YAsSe4 (P-1) was studied in r2SCAN+rVV10, where its energy per unit area required to peel a layer from the bulk equals 16.2 meV Å⁻², its E$_{exf}$ equals 64 meV per atom, its single-layer ionisation potential equals 6.32 eV, its monolayer EA equals 5.09 eV and its single-layer thickness (outermost atoms, center to center) equals 5.62 Å.

Within Boltzmann equation in PET-MAD, on a structure that the potential relaxed and DFT didn't, Tl2CdTe2 (R-3m) (temperature: 300) is found to have an avg. phonon linewidth/frequency (300 K, BTE, ML potential) of 12.80 %.

Within DFT-r2SCAN, Rh$_{5}$Pt$_{4}$ (I4/mmm, no. 139) is found to have an ε′(633 nm) of -30 and an imaginary part of the relative permittivity at 633 nm of 29.

Within DFT-r2SCAN, Ca2Ni3AlAs4 (P-4m2) is found to have an interband ε$_{2}$ at 0.5 eV of 43, an interband ε$_{2}$ at 0.75 eV of 19, an interband ε$_{2}$ at 1 eV of 17, an interband ε$_{2}$ at 1.25 eV of 8.9, an interband ε$_{2}$ at 1.5 eV of 8.0 and an interband ε$_{2}$ at 2 eV of 10.

Within HSE06+D3(BJ), ZrTaSTe3 (P3m1) (-3% biaxial strain in the (0001) plane) is found to have a mean atomic volume of 23.1 Å³ per atom.

In3GaO6 (R-3) was studied in DFT-r2SCAN, where its energy above the ground-state hull equals 20 meV per atom, its E$_{coh}$ per atom equals 4.60 eV per atom and its ρ equals 6.94 g/cm³.

Within DFT-r2SCAN, MnPdZn2 (Fm-3m) is found to have a mean Bader basin volume V$_{Bader}$ of Mn of 12.2 Å³, a mean Bader basin volume V$_{Bader}$ of Pd of 18.2 Å³ and a mean Bader basin volume V$_{Bader}$ of Zn of 12.9 Å³.

Ca$_{2}$Rh$_{3}$P$_{3}$ (Pmmn, no. 59) was studied in DFT-r2SCAN, where its density of states at the Fermi level equals 0.30 per eV per atom.

Within r2SCAN+U, K$_{3}$FeO$_{3}$ (C2/m, no. 12) is found to have a compression modulus of 43 GPa.

tetragonal Sn(101) grown on hexagonal WC(11$\bar{2}$0), coincidence cell 2 was studied in r2SCAN+rVV10, where its W$_{sep}$ equals 2.60 J/m^2, its shortest nearest-neighbour distance across the interface equals 2.18 Å and its work function difference (film minus the substrate) equals -0.326 eV.

V$_{4}$O$_{7}$F$_{5}$ (P1, no. 1) (at 600 K) was studied in r2SCAN+U, where its intragranular κ$_{lat}$ along the a axis (grain size 100 nm) equals 2.0 W/mK, its lattice thermal conductivity along the b axis within a single 100 nm grain equals 2.3 W/mK and its c-axis κ$_{ph}$ within one 100 nm crystallite equals 1.9 W/mK.

Within DFT-r2SCAN, Zr3BeB5 (R32) is found to have a ρ of 5.80 g/cm³, an E$_{hull}$ (compound itself excluded from the hull) of 7 meV per atom, an E$_{coh}$ per atom of 6.69 eV per atom and a DOS(E$_{F}$) of 0.19 per eV per atom.

Within r2SCAN shifted to the HSE06 gap + SOC, Ba$_{2}$PbWO$_{6}$ (C2/m, no. 12) is found to have a long-wavelength refractive index of 2.29, an ε$_{∞}$ of 5.23, a refractive index at 589 nm of 2.42, an optical birefringence (λ → ∞) of 0.026, a birefringence value (Δn) at λ = 589 nm of 0.025 and an E$_{onset}$ (direct absorption, α = 1/μm) of 2.78 eV.

Ba$_{2}$Sr$_{2}$Fe$_{4}$O$_{11}$ (Cmmm, no. 65) (at 300 K) was studied in r2SCAN+U, where its median mean free path (MFP) of heat-conducting phonons equals 24 nm, its median group speed of heat-conducting phonon modes equals 3.4 km/s and its median relaxation time of heat-carrying phonons equals 6.1 ps.

Rh3PdZn4 (P4/mmm) was studied in DFT-r2SCAN, where its Rh 4d orbital occupancy per atom equals 8.7, its occupied Rh 4d band centre relative to E$_{F}$ equals -1.96 eV, its Pd 4d orbital occupancy per atom equals 9.6, its occupied Pd 4d band centre relative to E$_{F}$ equals -3.04 eV, its Zn 3d orbital occupancy per atom equals 10 and its occupied Zn 3d band centre relative to E$_{F}$ equals -6.84 eV.

Within r2SCAN + SOC, Ca$_{5}$Al$_{2}$As$_{6}$ (Pbam, no. 55) is found to have a VB spin splitting of 0.00 meV, a VB spin-splitting coefficient α of 0.00 eV Å, a spin splitting Δ$_{CB}$ of 0.00 meV and a linear spin-splitting coefficient of the conduction band of 0.00 eV Å.

Within DFT-r2SCAN, NdAl3(BO3)4 (C2/c) (at 600 K) is found to have a phonon frequency below which 50% of the heat is carried for a grain size of 100 nm of 131 cm^-1 and a phonon frequency below which 90% of the heat is carried for a grain size of 100 nm of 380 cm^-1.

Within r2SCAN + SOC, holes in NaCdAs (Pnma, no. 62) (remark: The undoped crystal's own electrons and holes change the coefficient by 10 μV/K or more up to 10¹⁹ per cm³ at 300 K, up to 10¹⁹ at 600 K and up to 10²⁰ at 900 K, and the second set's often at heavier doping and lower temperature too. Those values, of which some even have their sign reversed, hang on the gap, and on giving electrons and holes the same relaxation time. r2SCAN can close a real gap. HSE06 gives these bands a gap of 0.14 eV) is found to have a Seebeck coefficient at 300 K and a carrier concentration of 1e+20 cm⁻³ of 131 μV K⁻¹ and a Seebeck coefficient at 300 K and a carrier concentration of 1e+21 cm⁻³ of 44 μV K⁻¹.

LaCu$_{2}$AsP (I4mm, no. 107) was studied in SCAN, where its electronic DOS in a window of about ±0.2 eV centered on the Fermi energy equals 0.314 states/eV per atom.

Within r2SCAN+rVV10, BaAu$_{2}$AlSe$_{4}$ (I222, no. 23) is found to have a mean atomic volume of 25.7 Å³ per atom.

Within DFT-r2SCAN, Sc2Si (Pnma) is found to have a ρ × λ (worst axis) of 67.1 ×10⁻¹⁶ Ω m² and a charge-current spin polarization P$_{j}$ of 15 %.

Within PBEsol+SOC, vanadium(II) selenide (VSe) (P6$_{3}$/mmc, no. 194) (remark: not the ground state) is found to have an electronic DOS in a window of about ±0.2 eV centered on the Fermi energy of 1.000 states/eV per atom, a max. atomic spin moment m$_{s}$ of 2.296 μB and a magnitude of the largest atomic orbital magnetic moment of 0.038 μB.

Within DFT-r2SCAN, Zn4InAs3 (R-3m) is found to have a second-order elastic constant C$_{11}$ of 103 GPa, a second-order elastic constant C$_{12}$ of 36.0 GPa, a second-order elastic constant C$_{13}$ of 20.3 GPa, a second-order elastic constant C$_{33}$ of 54.8 GPa, a second-order elastic constant C$_{44}$ of 15.5 GPa and a second-order elastic constant C$_{14}$ of 6.6 GPa.

VMn$_{2}$GaO$_{6}$ (R3, no. 146) (-0.8% biaxial strain in the (0001) plane) was studied in DFT-PBEsol, where its total magnetic moment per atom equals 1.00 Bohr magnetons per atom.